Simulation summary

Calculations on non-crystalline Hf0.53Ti0.47O2 with r²SCAN+rVV10 (remark: a learned potential made the glass) yield a ρ of 7.04 g/cc.
Calculations on cubic MgNiCuZn (space group F-43m) with DFT-r2SCAN yield a R(450 nm) of 50 %, a R(550 nm) of 50 %, a R(633 nm) of 55 % and a R(650 nm) of 60 %.
Calculations on trigonal FeAl2F9 (space group P-3m1) with r²SCAN+U yield a minimum aluminum–fluorine bond distance d_min of 1.80 Å and a minimum iron–fluorine bond distance d_min of 1.92 Å.
Calculations on monoclinic Y4BiSbSe2 (space group P2/m) with r²SCAN+rVV10 yield a resistivity × MFP, worst axis of 22.1 ×10⁻¹⁶ Ω m².
With SevenNet-0 (machine-learned potential), we obtain for tetragonal Fe9Co2Mn (space group P4/mmm) an average volume per atom of 11.4 Å³ per atom.
With r²SCAN+rVV10, we obtain for non-crystalline La0.37Hf0.34Al0.29O1.67 (remark: a learned potential made the glass; this method failed its lab check; its conductivities tend to be low) a κAF at room temperature of 0.743 W/(m K) and a thermal diffusivity D at room temperature of 0.330 mm²/s.
With r²SCAN+rVV10, we obtain for trigonal BaZnOTe (space group P3m1) a Zn quadrupolar coupling constant CQ (absolute value) of 22.0 MHz, a highest Zn NQR frequency of 6.59 MHz, an electric field gradient (EFG) Vzz at oxygen nuclei of 6.50 ×10²¹ V/m², an O quadrupolar asymmetry parameter ηQ of 0.00, an O quadrupolar coupling constant CQ (absolute value) of 4.03 MHz and a highest O NQR frequency of 1.21 MHz.
Calculations on tetragonal NaBeP (space group P4/nmm) with DFT (LDA) yield a hole effective mass (harmonic mean over directions) of 0.355 m0, a VRH shear modulus G of 40.84 GPa, a Young's modulus E in the Hill approximation of 99.54 GPa, a C11 of 147.0 GPa and a C12 of 24.57 GPa.
Calculations on triclinic ordered Cs0.75Rb0.25AsH (space group P1) (at 2 GPa) with DFT-HSE06 yield a calculated direct band gap of 1.217 eV.
Calculations on triclinic ordered VI0.5Cl2.5 (space group P1) with r²SCAN+U+rVV10 yield an electric field gradient (EFG) Vzz at iodine nuclei of -31.1 ×10²¹ V/m², an I quadrupolar asymmetry parameter ηQ of 0.69, an I quadrupolar coupling constant CQ (absolute value) of 517 MHz and a highest I NQR frequency of 144 MHz.
Calculations on a P-3m1 TiS2(0001)/F-43m InP(110) heterostructure with r²SCAN+rVV10 with HSE06 band edges yield a band offset VBM(TiS2) − VBM(InP) of 0.734 eV and a band offset CBM(TiS2) − CBM(InP) of -0.0331 eV.
With DFT-r2SCAN, we obtain for hexagonal MgIr6Si4 (space group P-6m2) an electric field gradient (EFG) Vzz at magnesium nuclei of -0.71 ×10²¹ V/m², a Mg quadrupolar asymmetry parameter ηQ of 0.00, a Mg quadrupolar coupling constant CQ (absolute value) of 3.41 MHz and a highest Mg NQR frequency of 1.02 MHz.